Simulation summary

When barium calcium yttrium oxide (BaCaY₄O₈) [F4̄3m] is calculated with hybrid DFT (HSE06), the conventional cell volume is 931.6 Å³ and the number of formula units Z is 4.
We ran DFT (r2SCAN) on scandium platinum silicide (Sc₂PtSi) [Fm3̄m] and found that its conventional cell volume is 287.7 Å³ and its number of atoms in the cell is 16.
When CaCuIn₂ intermetallic [Cmcm] is calculated with DFT (PBEsol), the conventional cell volume (16 atoms) is 344.2 Å³ and the volume per atom is 21.51 Å³.
When Ni₂AgSn intermetallic [Fm3̄m] is calculated with WC, the conventional cell volume is 227.5 Å³ and the number of atoms in the cell is 16.
We ran RPBE on ordered In₀.₅Al₀.₅N [Cm] and found that its conventional cell volume (16 atoms) is 214.7 Å³.
We ran hybrid DFT (HSE06) on Ga4Al2PAs5 [R3] and found that its conventional cell volume (hexagonal axes, Z = 3) is 807.5 Å³.
We ran DFT (r2SCAN) on Al₂B₂EuO₇ [R32] and found that its conventional cell volume (hexagonal axes, 36 atoms) is 500.8 Å³.
When SnPbZr2O6 [P4/mmm] is calculated with DFT (PBE), the conventional cell volume (10 atoms) is 146.1 Å³.